Calculated properties

We ran r²SCAN on TiW (Fd-3m) (remark: with spin-orbit coupling) and found that its energy above the convex hull of competing phases is 41 meV/atom. We ran r²SCAN on LaMn2SiC (Cmcm) and found that its energy above the convex hull of competing phases is 41 meV/atom and its DOS(E_F) is 0.40 per eV per atom. When Pb3S (P4/nmm) is calculated with r2SCAN+rVV10, the energy above the convex hull of competing phases is 20 meV/atom. When wurtzite AgBr (P6_3mc) is calculated with r²SCAN, the energy above the convex hull of competing phases is 30 meV/atom. We ran r2SCAN+rVV10 on Rb4Bi4O11F (P4/mmm) (remark: with spin-orbit coupling) and found that its energy above the convex hull of competing phases is 44 meV/atom. When Ni3Rh (Pm-3m) is calculated with r²SCAN, the energy above the convex hull of competing phases is 17 meV/atom and the DOS(E_F) is 1.12 per eV per atom.